{"formula": "YPdLi4", "sg": "F-43m", "xc": "HSE06", "cell volume [Å³]": 417.3, "number of atoms in the cell": 24}